Simulation summary

| formula | symmetry | functional | remark | hole effective mass (harmonic mean over directions) [m0] |
|---|---|---|---|---|
| monoclinic In2 N4 Sc1 Y1 | C2/m, No. 12 | r²SCAN | doubtful | 0.436 |